* SnGe5C2 (R3m, #160), (0001) plane strained biaxially by -0.75%: TPSS density of states within about 0.2 eV of the Fermi energy 0.101 states/eV per atom
* SrCoHgGa2 (P4/mmm, #123): revTPSS density of states within about 0.2 eV of the Fermi energy 0.598 states/eV per atom
* Hf6GaN (R-3): HSEsol density of states within about 0.2 eV of the Fermi energy 0.501 states/eV per atom
* Ti5W (P-1, #2): OFR2 density of states within about 0.2 eV of the Fermi energy 1.269 states/eV per atom
* RuZn7 (Fm-3m, #225), uniaxial strain ε = +2% along [001]: vdW-DF3-opt1 density of states within about 0.2 eV of the Fermi energy 0.490 states/eV per atom
* Nb2Ta3 (C2/m, #12): DFT (PBEsol) density of states within about 0.2 eV of the Fermi energy 1.388 states/eV per atom, VRH shear modulus G 58.45 GPa, E_VRH 159.6 GPa, Poisson's ratio (Hill) 0.366, polycrystalline P-wave velocity 4.481 km/s, polycrystalline transverse sound velocity 2.062 km/s
* Ta5Pt (Cmmm, #65), in the V5Pt lattice: MVS density of states within about 0.2 eV of the Fermi energy 0.504 states/eV per atom
* In2Al3N3P2 (R3m), -3% uniaxial strain along [0001]: DFT (r2SCAN) density of states within about 0.2 eV of the Fermi energy 0.058 states/eV per atom, strain energy 11.12 meV per atom, axial stress under uniaxial loading (tensile positive) -7.175 GPa
* ZrPdAg(110) slab (I4mm, #107), 7.4 Å thin film: DFT (r2SCAN) density of states within about 0.2 eV of the Fermi energy 0.650 states/eV per atom
* NiNbTe (P3m1, #156), in the NiSbTe lattice: BEEF-vdW density of states within about 0.2 eV of the Fermi energy 0.736 states/eV per atom, ⟨vF⟩ 1.521 10⁵ m/s, spin polarisation near the Fermi level 80.05 %, maximum spin magnetic moment on a single atom 0.647 Bohr magnetons
* Ir3Si2(11-20) slab (P-3m1, #164), 7.9 Å thin film: DFT (PBEsol) density of states within about 0.2 eV of the Fermi energy 0.584 states/eV per atom
* BiTeSe3 (P21/m, #11), at 1.5 GPa: DFT (r2SCAN) density of states within about 0.2 eV of the Fermi energy 0.307 states/eV per atom